Calculated properties

At the HSE06 level, Cd5Se3Te2 (Imm2) (+0.8% (010) biaxial strain) (remark: without LO-TO splitting) shows a maximum zone-center phonon frequency (no LO-TO splitting) of 186 cm^-1.